DFT results

r2SCAN run on Li7N2Br (space group Cmmm) finished: electron effective mass along [010] = 0.35 m_0, effective mass of electrons along the crystallographic c axis = 0.35 m_0, electron effective mass along the a axis = 0.45 m_0
r2SCAN+U+rVV10 run on MnPbSrBr6 (space group P-31c) finished: effective mass of conduction electrons within the a–b plane = 0.81 m_0, effective mass of electrons along the crystallographic c axis = 0.59 m_0
r2SCAN run on Na2TlAgF6 (space group R3) finished: effective mass of conduction electrons within the a–b plane = 0.64 m_0, effective mass of electrons along the crystallographic c axis = 0.61 m_0
r2SCAN run on Pa2Na2O5Cl2 (space group I4/mmm) finished: effective mass of conduction electrons within the a–b plane = 6.4 m_0
r2SCAN run on SrAlO(BO3) (space group Pccn) finished: electron effective mass along [010] = 0.49 m_0, electron effective mass along the a axis = 0.52 m_0, effective mass of electrons along the crystallographic c axis = 0.54 m_0
r2SCAN+rVV10 run on C14H11Br2N3O2 (space group P-1) finished: electron mass in a direction 17° away from the perpendicular to the b–c plane = 18 m_0, electron effective mass at 17° from the b axis = 30 m_0
r2SCAN+U run on SnCoLi4O6 (space group C2) finished: electron effective mass along [010] = 7.6 m_0, effective mass mn* for electrons 9° away from [10−1] = 15 m_0, effective mass mn* for electrons 9° away from [101] = 18 m_0
r2SCAN+rVV10 run on TeS7Br2 (space group Pnma) finished: effective mass of electrons along the crystallographic c axis = 1.6 m_0, electron effective mass along [010] = 1.7 m_0, electron effective mass along the a axis = 5.0 m_0